Calculated properties

With r2SCAN, we obtain for a (101)-oriented LaCuSb2 surface [P4/nmm] (slab: large) an O adsorption energy (r2SCAN) of -1.648 eV, a ΔE_OOH* (r2SCAN) of 1.55 eV and a ΔE(O*) − ΔE(OOH*) computed with r2SCAN of -3.20 eV.